{"compound": "CoMn22C6", "space_group": "#225", "method": "r²SCAN", "ωp [eV]": 0.76, "root mean square (RMS) electron velocity on the Fermi surface [×10⁵ m/s]": 0.71, "ρ0λ product [×10⁻¹⁶ Ω m²]": 66.6, "current spin polarisation P [%]": 17}
{"compound": "AuNd2P3", "space_group": "#62", "method": "r²SCAN", "ωp [eV]": 1.37, "root mean square (RMS) electron velocity on the Fermi surface [×10⁵ m/s]": 4.36, "ρ0λ product [×10⁻¹⁶ Ω m²]": 118, "minimum plasma frequency [eV]": 0.87, "maximum plasma frequency [eV]": 1.93, "product of bulk resistivity and mean free path (ρ0λ) along the optimal axis [×10⁻¹⁶ Ω m²]": 66.0}
{"compound": "Fe3Al3Si2", "space_group": "P-1", "method": "r²SCAN", "ωp [eV]": 1.09, "root mean square (RMS) electron velocity on the Fermi surface [×10⁵ m/s]": 1.32, "ρ0λ product [×10⁻¹⁶ Ω m²]": 61.5, "minimum plasma frequency [eV]": 0.69, "maximum plasma frequency [eV]": 1.54, "product of bulk resistivity and mean free path (ρ0λ) along the optimal axis [×10⁻¹⁶ Ω m²]": 33.8}
{"compound": "AuPtMgBa2", "space_group": "#129", "method": "r²SCAN", "ωp [eV]": 3.06, "root mean square (RMS) electron velocity on the Fermi surface [×10⁵ m/s]": 4.22, "ρ0λ product [×10⁻¹⁶ Ω m²]": 25.2, "minimum plasma frequency [eV]": 1.55, "maximum plasma frequency [eV]": 3.59, "product of bulk resistivity and mean free path (ρ0λ) along the optimal axis [×10⁻¹⁶ Ω m²]": 19.0}